| formula | symmetry | method | result |
|---|---|---|---|
| C14H12InN5O8 | Aea2, No. 41 | r²SCAN+rVV10 | cell volume V 1670 Å³; number of atoms in the cell 160 |
| delafossite AgInO2 | R-3m | B3LYP | cell volume (hexagonal axes, Z = 3) 184.0 Å³ |
| phosphoryl nitride (PON) | Pca21, No. 29 | r²SCAN+D4 | cell volume 139.8 Å³; number of atoms in the cell 12 |
| Cl8CrH2Tl | P-1, No. 2 | r²SCAN+U+rVV10 | unit cell volume (Z = 1) 270.1 Å³ |
| Cs3BiO3 | P213 | r2SCAN | cell volume 795.2 Å³; number of atoms in the cell 28; volume per atom 28.40 Å³ |
| Si6Ta5 | P4/mbm, No. 127 | r2SCAN | unit cell volume (Z = 2) 332.9 Å³ |
| CsRb2Ag3AsP | R3m | r2SCAN | volume of the unit cell (hexagonal axes, 24 atoms) 724.3 Å³ |
| AlIn3P3Sb | Pmm2, No. 25 | HSE06 | unit cell volume 211.3 Å³; number of atoms in the cell 8; volume per atom 26.41 Å³ |